DFT results

PtFeCr2Zr8 [C222] by DFT (PBEsol) (remark: another spin order may be lower) → magnetic moment per formula unit 1.12 μB
ScKO2 [Fd-3m] by r2SCAN meta-GGA → magnetic moment per formula unit 0.00 μB
ScMn2O6 [P-31m] by r2SCAN+U → magnetic moment per formula unit 5.00 μB
VSbS3 [P3m1] by DFT (PBE) (remark: another spin order may be lower) → magnetic moment per formula unit 2.0 μB
PdAc2Sb2Te2 [P4mm] by r2SCAN+rVV10 → magnetic moment per formula unit 0.00 μB
Li6Mg4O7 [R-3m] by r2SCAN meta-GGA → magnetic moment per formula unit 0.00 μB
Al4Co8ScZr3 [Pm-3m] by HSE06 hybrid DFT (remark: another spin order may be lower) → magnetic moment per formula unit 9.09 μB
AlLaCa3As4 [Pbam] by r2SCAN meta-GGA → magnetic moment per formula unit 0.00 μB
MnCaSrF6 [Aea2] by r2SCAN meta-GGA → magnetic moment per formula unit 0.00 μB
CoF2 [P42/mnm] by PBE+U → magnetic moment per formula unit 0.00 μB
Al2Co3Ti [P4/mmm] by PBEsol+SOC (remark: another spin order may be lower) → magnetic moment per formula unit 0.71 μB
Gd2I5 [P2_1/m] by r2SCAN+rVV10 → magnetic moment per formula unit 15.00 μB
MnGeN2 (manganese germanium nitride) [R-3m] by vdW-DF-C09 (remark: not the ground state) → magnetic moment per formula unit 0.00 μB
CoFeTa10 [I4/mmm] by vdW-DF2 → magnetic moment per formula unit 0.25 μB
In4Y2O9 [P-3c1] by r2SCAN meta-GGA → magnetic moment per formula unit 0.00 μB
SrNbS2 [R-3m] by r2SCAN meta-GGA → magnetic moment per formula unit 3.0 μB
Ti2V2Mn2FeCo [P4mm] by r2SCAN meta-GGA (remark: another spin order may be lower) → magnetic moment per formula unit 0.98 μB
BeMg2Te3 [Cmc2_1] by r2SCAN+rVV10 → magnetic moment per formula unit 0.00 μB
MgLiH3 [Pmma] by r2SCAN meta-GGA → magnetic moment per formula unit 0.00 μB
TlCu(SeO4)(OH) [P21/m] by r2SCAN+rVV10 → magnetic moment per formula unit 0.00 μB
TaAg3Te4 [P-43m] by HSE06 hybrid DFT → magnetic moment per formula unit 0.00 μB
antiperovskite ZnNi3C by r2SCAN+rVV10 → magnetic moment per formula unit 0.00 μB
AgLaSi [P6_3/mmc] by r2SCAN meta-GGA → magnetic moment per formula unit 0.00 μB
NaGa3Se5 [P21/c] by r2SCAN+rVV10 → magnetic moment per formula unit 0.00 μB